* LaNi3P2 (space group P6/mmm): r2SCAN magnetic moment 0.00 μB per formula unit
* Fe7Sn4 (space group P-6m2): r2SCAN (remark: another spin order may be lower) magnetic moment 17.24 μB per formula unit